First-principles data

Formula  Space group  Theory  Result
Cu2HfSeS2  C2/m, No. 12  r2SCAN  3d orbital population per Cu atom (occupied states) 9.7; centroid of the occupied Cu 3d PDOS (E_VBM = 0) -2.24 eV; 5d orbital population per Hf atom (occupied states) 2.8; 4p orbital population per Se atom (occupied states) 4.6; centroid of the occupied Se 4p PDOS (E_VBM = 0) -3.07 eV; 3p orbital population per S atom (occupied states) 4.8
RhCo4  C2/m, No. 12  PBEsol  enthalpy of formation 0.07 eV per atom
Hg3VSe2F6  C2/m  r2SCAN+U+rVV10  avg. Bader vol. (Hg) 22.3 Å3; avg. Bader vol. (V) 6.5 Å3; avg. Bader vol. (Se) 26.2 Å3; avg. Bader vol. (F) 13.5 Å3
EuZnSi  P63/mmc, No. 194  r2SCAN  plasma energy ħω_p 2.28 eV; root-mean-square Fermi velocity 2.70 ×10⁵ m/s; figure of merit ρ0λ 29.2 ×10⁻¹⁶ Ω m²; minimum plasma energy ħω_p 1.70 eV; largest principal plasma frequency 2.52 eV; ρλ along the most favorable axis 24.3 ×10⁻¹⁶ Ω m²
ErZrBi  P4/nmm, No. 129  PET-OMat-S (machine-learned potential)  Voigt–Reuss–Hill shear modulus 21.74 GPa; VRH-averaged elastic modulus E 59.11 GPa; stiffness matrix element C11 79.17 GPa; stiffness matrix element C12 66.49 GPa; stiffness matrix element C13 54.91 GPa; stiffness matrix element C33 128.4 GPa
Co3Sn7  Im-3m, No. 229  r2SCAN  volume-normalised absorption cross-section of a small spherical particle in water over 400–700 nm 8.1 μm²/μm³; volume-normalised absorption cross-section of a small spherical particle in water over 700–1350 nm 3.2 μm²/μm³
Cd2In2O5  R3m, No. 160  r2SCAN  harmonic mean of the directional hole effective masses 1.991 m_e
MgVO3  Cmcm, No. 63  r2SCAN+U  average Bader charge of V 2.14 e; average Bader charge of O -1.30 e
MgScGa  P-62m  r2SCAN+D3(BJ)-ATM  mean atomic volume 19.6 Å³/atom
CoCl2·H2O  Pna21, No. 33  r2SCAN+U+rVV10 and HSE06  highest LO frequency of the IR-active modes 3648 cm⁻¹
LiTl2SbSe4  I-4, No. 82  r2SCAN+rVV10  formation energy relative to the convex hull 47 meV/atom; cohesive energy per atom 3.00 eV per atom; ρ 6.05 g/cm³; SOC-corrected formation energy -0.468 eV per atom
Mn2Ge  P63/mmc, No. 194  r2SCAN  enthalpy of formation -0.15 eV per atom